Simulation summary

## Sb₂S₃ (antimony trisulfide) (space group C2/m), F dopant on a S site (F(S)), site multiplicity 4, Wyckoff letter i, coordinates 0.43, 0, 0.15
r2SCAN+rVV10 with HSE06 band edges results
remark: further charges may be stable
FWHM at room temperature of the luminescence from hole capture by a centre of charge -1: 0.46 eV

## Al2 Ge2 O7 (space group C2/c), Ga dopant on a Ge site (Ga(Ge))
r2SCAN with HSE06 band edges results
photoluminescence linewidth at room temperature for recombination of a conduction-band electron with the defect in charge state 0: 0.74 eV

## Na2MgSi5O12 (space group P2/c), Na vacancy, site 2e at 0 0.05 0.25
r2SCAN with HSE06 band edges results
remark: further charges may be stable
photoluminescence linewidth at room temperature for recombination of a conduction-band electron with the defect in charge state 0: 0.89 eV

## Hf7ZrO16 (space group P1), Al on Zr's site
r2SCAN with HSE06 band edges results
remark: further charges may be stable
photoluminescence linewidth at room temperature for recombination of a conduction-band electron with the defect in charge state 0: 0.73 eV

## petedunnite (CaZnSi2O6) (space group C2/c), Al on Si's site
r2SCAN with HSE06 band edges results
photoluminescence linewidth at room temperature for recombination of a conduction-band electron with the defect in charge state 0: 0.72 eV

## Ba1 F8 Sr3 (space group Pm3̄m), O dopant on a F site (O(F))
r2SCAN with HSE06 band edges results
FWHM at room temperature of the luminescence from hole capture by a centre of charge -1: 0.68 eV

## Ga3 O14 Sb1 Si2 Sr3 (space group P321), vacant Sr site (Va(Sr))
r2SCAN with HSE06 band edges results
photoluminescence linewidth at room temperature for recombination of a conduction-band electron with the defect in charge state -1: 0.75 eV

## Bi4 Ca1 O9 (space group P2/c), vacant O site (Va(O)), crystallographic site 2f, (x, y, z) = (0.5, 0.43, 0.25)
r2SCAN with HSE06 band edges results
remark: further charges may be stable; From another starting structure this defect rearranged the whole cell, so a lower form exists, its energies are upper limits, and its levels may be wrong
FWHM at room temperature of the luminescence from hole capture by a centre of charge -1: 0.52 eV

## ErMoO4Cl (space group C2/m), Cl vacancy
r2SCAN with HSE06 band edges results
remark: further charges may be stable
FWHM at room temperature of the luminescence from hole capture by a centre of charge 0: 0.74 eV

## Cd1 Se4 Zn3 (space group P4̄m2), native Zn interstitial (Znᵢ)
r2SCAN+rVV10 with HSE06 band edges results
remark: further charges may be stable
FWHM at room temperature of the luminescence from hole capture by a centre of charge 0: 0.37 eV

## ZnInGaO₄ (indium gallium zinc oxide) (space group R3m), As dopant on an O site (As(O)), site 3a: 0 0 0.36
DFT-HSE06 results
remark: further charges may be stable
FWHM at room temperature of the luminescence from hole capture by a centre of charge -1: 0.51 eV

## NaErS2 (space group R-3m), N on S's site
r2SCAN with HSE06 band edges results
photoluminescence linewidth at room temperature for recombination of a conduction-band electron with the defect in charge state 0: 0.45 eV